First-principles data

Q: What does r2SCAN give for Tl2VTe3O12 [R-3m]?
A: The Te-site V_zz is -16.9 ×10²¹ V/m² and the η_Q(Te) is 0.24.

Q: What does r2SCAN give for YCu2As2O4Te2 [C2/m]?
A: The formation energy from the elements is -1.38 eV per atom.

Task: estimate the r2SCAN result for Ga2In9Sr3 [Immm, #71].
Answer: optical reflectivity R at 450 nm 68 %, optical reflectivity R at 550 nm 65 %, optical reflectivity R at 633 nm 64 % and optical reflectivity R at 650 nm 64 %

Task: estimate the r2SCAN+rVV10 result for BeTlRbCl4 [P2_1/m, #11].
Answer: electron band mass 2.30 mₑ

Task: estimate the HSE06 + SOC result for conduction electrons in Cu2SiSe2S [Cmc2_1, #36].
Answer: maximum PF/τ at 300 K 13 ×10¹⁰ W/(m K² s), maximum PF/τ at 600 K 33 ×10¹⁰ W/(m K² s) and maximum PF/τ at 900 K 46 ×10¹⁰ W/(m K² s)

Q: What does MS-PBEl give for CoIrNb [P6_3/mmc, #194] (+1.2% [11-20] uniaxial strain)?
A: The computed bandgap is 0.00 eV.

Task: estimate the r2SCAN result for Zr2RhPd [Pmc21].
Answer: ratio of absorption cross-section to particle volume for a small sphere suspended in water at wavelengths of 400 to 700 nm 13 μm²/μm³ and ratio of absorption cross-section to particle volume for a small sphere suspended in water at wavelengths of 700 to 1350 nm 5.2 μm²/μm³

Task: estimate the r2SCAN result for V2CoPt [P4/mmm].
Answer: mean atomic volume 12.9 Å3/atom

Task: estimate the r2SCAN result for Bi4Ni4Hf3 [I-42m, #121].
Answer: stiffness matrix element C11 195 GPa, stiffness matrix element C12 65.5 GPa, stiffness matrix element C13 64.8 GPa, stiffness matrix element C33 189 GPa, stiffness matrix element C44 55.5 GPa and stiffness matrix element C66 60.9 GPa

Q: What does r2SCAN give for Al54AsN53 [R3]?
A: The crystallographic density D_x is 3.31 g/cm3, the energy relative to the most stable decomposition products is 33 meV/atom and the crystal binding energy relative to isolated atoms is 5.75 eV per atom.

Task: estimate the r2SCAN+rVV10 with HSE06 band edges result for Ti on Ta's site in Ag3TaS4 [P-43m] (remark: further charges may be stable).
Answer: acceptor level (0/1−) above E_v 0.40 eV and acceptor level (0/1−) below E_c 2.38 eV

Task: estimate the PET-MAD-S 1.6 (machine-learned potential) result for ordered Mg0.5Zn0.5Se [P3m1, #156].
Answer: c44 17.70 GPa, Poisson's ratio (Voigt–Reuss–Hill average) 0.320, speed of sound (longitudinal, polycrystalline) 4.412 km/s, speed of sound (shear waves, polycrystal) 2.272 km/s and θ_D from the mean sound velocity 260.6 K

Q: What does r2SCAN+U+rVV10 give for Fe2OsBr8 [C2/m]?
A: The Fe-site V_zz is 17.7 ×10²¹ V/m² and the η_Q(Fe) is 0.45.

Task: estimate the r2SCAN result for SnGaNi4 [Pmc2_1, #26].
Answer: ratio of absorption cross-section to particle volume for a small sphere suspended in water at wavelengths of 400 to 700 nm 23 μm²/μm³ and ratio of absorption cross-section to particle volume for a small sphere suspended in water at wavelengths of 700 to 1350 nm 4.8 μm²/μm³

Task: estimate the r2SCAN result for GaFeB [Cmmm, #65].
Answer: mean atomic volume 11.0 Å3/atom

Task: estimate the r2SCAN result for Ba3GeO5 [P4/ncc, #130].
Answer: wavenumber of the highest-lying longitudinal polar phonon 769 cm^-1